Within r²SCAN, AlRu5Hf2B2 (P4/mbm) is found to have a real permittivity ε′ at 633 nm of 9.9 and an imaginary permittivity ε″ at 633 nm of 13.
PdRb2H4 (P4_2/mnm) was studied in r²SCAN, where its root-mean-square displacement of Rb along one axis at 0 K equals 0.058 angstrom, its root-mean-square displacement of Pd along one axis at 0 K equals 0.049 angstrom and its root-mean-square displacement of H along one axis at 0 K equals 0.156 angstrom.
Within OFR2, Al2TiSi (I-4m2) is found to have an enthalpy of formation of -0.40 eV/atom.
Mg8Sb (I4/mmm) was studied in r²SCAN, where its σ_abs/V for a small spherical nanoparticle in water at λ = 400–700 nm equals 10 μm²/μm³ and its σ_abs/V for a small spherical nanoparticle in water at λ = 700–1350 nm equals 1.6 μm²/μm³.